DFT-LDA run on Cu₄ZrMg in F4̄3m, #216 finished: cell volume V (24 atoms) = 326.2 Å³
BEEF-vdW run on tetragonal lead(II,IV) oxide finished: cell volume V (Z = 4) = 567.3 Å³
DFT (r2SCAN) run on ZrSc₃N in P2/m, #10 finished: cell volume V (40 atoms) = 762.4 Å³
r²SCAN+rVV10 run on InSbS in Pbam, #55 finished: cell volume V = 684.5 Å³, number of formula units Z = 8
DFT (r2SCAN) run on CuRuLaB₂ in I4̄m2, #119 finished: cell volume V (Z = 2) = 146.6 Å³
r²SCAN+U run on Ba2VF6 in P21/c finished: cell volume V = 308.0 Å³, number of formula units Z = 2
DFT (PBE) run on zincblende Si₀.₅Sn₀.₅ finished: cell volume V (8 atoms) = 225.7 Å³, volume per atom = 28.21 Å³
DFT (r2SCAN) run on ZnPd₉Sb₂ in P4/mmm, #123 finished: cell volume V (Z = 1) = 187.8 Å³, volume per atom = 15.65 Å³